Calculated properties

[phonons at Γ and the response to a field (r²SCAN)] Al2ZnGeSb4 (I-42m), temperature: 600, bands: hse06, carriers: electrons, doping: 19: zero-frequency dielectric constant ε(0) given to AMSET = 14.7, effective polar phonon frequency in energy units = 32 meV